When Na2ZrBr6 in P-31m is calculated with rev-vdW-DF2, the unit cell volume is 276.8 Å³ and the number of atoms in the cell is 9.

We ran DFT-r2SCAN on SrPd2Zn5 in Immm and found that its volume of the conventional unit cell (Z = 2) is 294.1 Å³.

When Fe4PtMn3 in C2/m is calculated with DFT-PBEsol (remark: doubtful), the volume of the conventional unit cell is 178.8 Å³, the number of formula units Z is 2 and the volume per atom is 11.18 Å³.

We ran LAK on rutile tin(IV) oxide in P42/mnm and found that its volume of the conventional unit cell is 73.41 Å³ and its number of atoms in the cell is 6.

When Sc2FeGa4Sn2 in I4/mmm is calculated with DFT-PBEsol, the cell volume (18 atoms) is 333.5 Å³.

We ran DFT-PBEsol on Sr2SnPbO6 in I4/m and found that its cell volume (Z = 2) is 280.0 Å³ and its volume per atom is 14.00 Å³.

We ran r2SCAN+U on MnSn2O6 in P-421m and found that its volume of the unit cell (Z = 2) is 200.5 Å³.

We ran DFT-r2SCAN on Hf2TiO6 in P-3m1 and found that its unit cell volume is 92.41 Å³, its number of atoms in the cell is 9 and its volume per atom is 10.27 Å³.

We ran DFT-r2SCAN on Ta10Ge3Si3 in Fmm2 and found that its volume of the unit cell is 1036 Å³ and its number of formula units Z is 4.

We ran DFT-r2SCAN on Ruddlesden–Popper NaPrTiO4 and found that its unit cell volume (14 atoms) is 182.0 Å³ and its volume per atom is 13.00 Å³.

We ran DFT-r2SCAN on CaMg3Hg4 in Im-3m and found that its unit cell volume is 354.7 Å³ and its number of formula units Z is 2.

When CdI2-type platinum(IV) selenide is calculated with r2SCAN+rVV10 (remark: doubtful: it relaxed to a cell whose proportions differ from the given one's by over 8%), the volume of the conventional unit cell is 63.55 Å³, the number of formula units Z is 1 and the volume per atom is 21.18 Å³.

When PdCo2S4 in Fd-3m is calculated with PET-OMat-S (machine-learned potential), the volume of the conventional unit cell (Z = 8) is 877.8 Å³ and the volume per atom is 15.68 Å³.

We ran MACE-MPA-0 (machine-learned potential) on Al2PAs in I-42d and found that its volume of the conventional unit cell is 351.3 Å³ and its number of formula units Z is 4.

We ran PBEsol+D3(BJ) on rock-salt potassium fluoride and found that its conventional cell volume is 143.1 Å³ and its number of atoms in the cell is 8.

When Ba2Mg4Se5S in C2 is calculated with DFT-r2SCAN, the conventional cell volume (24 atoms) is 621.5 Å³ and the volume per atom is 25.90 Å³.

When BeThB2O6 in P21 is calculated with DFT-r2SCAN, the volume of the unit cell is 172.6 Å³, the number of formula units Z is 2 and the volume per atom is 8.630 Å³.

When Mg6IrAg3 in P21/m is calculated with DFT-r2SCAN, the unit-cell volume (Z = 2) is 355.8 Å³.

We ran DFT-r2SCAN on LiOH·2H2O in P1 and found that its unit cell volume (9 atoms) is 64.26 Å³ and its volume per atom is 7.140 Å³.

We ran DFT-PBEsol on Rb2LiCrH6 in P-3m1 and found that its conventional cell volume is 148.4 Å³ and its number of formula units Z is 1.

We ran DFT-PBEsol on TiTaPtAl3 in Amm2 and found that its unit cell volume is 185.0 Å³ and its number of atoms in the cell is 12.

We ran DFT-r2SCAN on Hf2Rh5P in Pbam and found that its cell volume (16 atoms) is 236.3 Å³.

When Sc3ZnGa2 in P4/mmm is calculated with DFT-r2SCAN, the unit cell volume (Z = 1) is 111.3 Å³ and the volume per atom is 18.55 Å³.

When CaCu4Ga in P-6m2 is calculated with DFT-r2SCAN, the conventional cell volume (Z = 1) is 91.86 Å³.

When Hf3Si2 in P4/mbm is calculated with SCAN, the volume of the conventional unit cell is 176.0 Å³, the number of formula units Z is 2 and the volume per atom is 17.60 Å³.

We ran DFT-r2SCAN on ReCoCu2AuGe in Cm and found that its unit cell volume (Z = 24) is 1987 Å³.

When rock-salt yttrium monosulphide in Fm-3m is calculated with DFT-PBE, the cell volume is 168.3 Å³ and the number of formula units Z is 4.

When Ba4ScWReO12 in R3m is calculated with DFT-r2SCAN, the unit cell volume (hexagonal axes) is 803.7 Å³ and the number of formula units Z is 3.

When CsCl-type PdBe is calculated with DFT-r2SCAN, the conventional cell volume is 22.24 Å³ and the number of formula units Z is 1.

We ran DFT-r2SCAN on HgHfGeO5 in C2/c and found that its unit cell volume is 457.0 Å³ and its number of atoms in the cell is 32.

We ran DFT-HSE06 on Cd2HgZn2Se5 in R3m and found that its unit cell volume (hexagonal axes) is 800.8 Å³ and its number of formula units Z is 3.

When Sc2YGaN4 in C2/m is calculated with DFT-HSE06, the conventional cell volume is 187.5 Å³, the number of formula units Z is 2 and the volume per atom is 11.72 Å³.